DFT results

DFT-LDA run on (010)-oriented GeSi5 surface (space group #31), 11.6 Å film, hydrogen-capped (remark: doubtful: it includes the strain energy of another functional's geometry) finished: surface formation energy with respect to the bulk and H2 molecules = 0.201 J m⁻²